Simulation summary

GGA-PBE predicts that Cd3GaC [Pm-3m] has a cell volume (5 atoms) of 101.3 Å³.

PET-OMat-S (machine-learned potential) gives HfWC [P3m1] a cell volume (Z = 1) of 42.45 Å³.

r²SCAN predicts that Mg2Nb2O7 [C2/m] has a volume of the unit cell (22 atoms) of 295.7 Å³.

r2SCAN0 gives Tl2Cd2(SO4)3 [P213] a unit-cell volume of 1122 Å³ and a number of formula units Z of 4.

r2SCAN+rVV10 predicts that CdIn30TcSe40S8 [P1] has a unit-cell volume (Z = 1) of 2000 Å³ and a volume per atom of 25.00 Å³.

BLYP predicts that Mg4Zn3O7 [R3m] has a cell volume (hexagonal axes, 42 atoms) of 427.1 Å³.

SevenNet-l3i5 (machine-learned potential) gives α-Si3N4 [P31c] a unit-cell volume of 298.8 Å³ and a number of formula units Z of 4.

HSE06+D3 predicts that W2TiS5Te [Cm] has a unit-cell volume of 356.9 Å³ and a number of atoms in the cell of 18.

LDA gives HP1-SiS2 [P21/c] a unit cell volume of 258.3 Å³ and a number of formula units Z of 4.

PET-OMat-S (machine-learned potential) gives beta-Cr2N [P-31m] a cell volume (9 atoms) of 86.51 Å³.

r²SCAN predicts that CdZnSeS [R3m] has a unit-cell volume (hexagonal axes) of 287.2 Å³ and a number of formula units Z of 3.

r²SCAN gives WGa4 [Im-3m] a cell volume V of 199.6 Å³, a number of formula units Z of 2 and a volume per atom of 19.96 Å³.

r2SCAN+U predicts that Ag3NiF6 [P21/c] has a unit cell volume (Z = 2) of 267.6 Å³.

r²SCAN gives NbGe2 [Fddd] a unit cell volume of 778.1 Å³ and a number of atoms in the cell of 48.

r²SCAN gives La2ZrO5 [Pnma] a cell volume V of 501.4 Å³ and a number of atoms in the cell of 32.

r²SCAN predicts that ZnBeS2 [R3m] has a volume of the unit cell (hexagonal axes, 12 atoms) of 203.8 Å³.

r2SCAN+rVV10 gives BaSrCuZn [R3m] a volume of the unit cell (hexagonal axes) of 414.1 Å³ and a number of atoms in the cell of 12.

GGA-PBE predicts that WGe2 [I4/mmm] has a unit cell volume of 93.33 Å³, a number of atoms in the cell of 6 and a volume per atom of 15.55 Å³.

MACE-MPA-0 (machine-learned potential) gives WFe2Al [Fm-3m] (remark: not the ground state) a unit cell volume of 198.7 Å³, a number of formula units Z of 4 and a volume per atom of 12.42 Å³.

r2SCAN+rVV10 predicts that Ba3P14 [P-1] has a unit cell volume of 440.8 Å³ and a number of formula units Z of 1.

r²SCAN predicts that NaLaBiScO6 [Pc] has a unit cell volume of 267.2 Å³ and a number of formula units Z of 2.

r²SCAN predicts that Ni2Si [Pnma] has a unit-cell volume (12 atoms) of 127.9 Å³ and a volume per atom of 10.66 Å³.

r²SCAN predicts that Lu2SiO4(SO4) [I-4m2] has a volume of the unit cell of 280.3 Å³, a number of atoms in the cell of 24 and a volume per atom of 11.68 Å³.

r²SCAN predicts that Ba5Si2N6 [P212121] has a unit-cell volume of 980.7 Å³, a number of atoms in the cell of 52 and a volume per atom of 18.86 Å³.

r2SCAN+rVV10 predicts that AgHgSeCl [Pbam] has a unit cell volume of 412.6 Å³ and a number of atoms in the cell of 16.

r2SCAN-L gives Pt6AgAu [P4/mmm] a volume of the conventional unit cell (8 atoms) of 129.0 Å³.

LDA gives CsPbBr3 [I4/mcm] a cell volume V of 741.8 Å³ and a number of formula units Z of 4.

EAM (force field) gives NiPtAl14 [Cmmm] a volume of the unit cell of 508.5 Å³, a number of formula units Z of 2 and a volume per atom of 15.89 Å³.

MACE-MPA-0 (machine-learned potential) predicts that Ni3CuSn3 [Cm] has a cell volume (14 atoms) of 235.9 Å³ and a volume per atom of 16.85 Å³.

GGA-PBEsol predicts that BaSrHfSnO6 [P4/nmm] has a cell volume of 278.1 Å³, a number of formula units Z of 2 and a volume per atom of 13.91 Å³.

vdW-DF2 gives diamond-cubic Ge [Fd-3m] a volume of the conventional unit cell (8 atoms) of 213.5 Å³ and a volume per atom of 26.68 Å³.

optPBE-vdW predicts that ordered Sn0.6Si0.2Ge0.2 [R3m] has a cell volume (hexagonal axes) of 923.9 Å³ and a number of atoms in the cell of 30.